Computed values

rhombohedral SnSc3S6 (R-3, #148) / r2SCAN / hole effective mass in the ab plane: 1.7 m₀ / effective mass of holes in the c direction: 0.48 m₀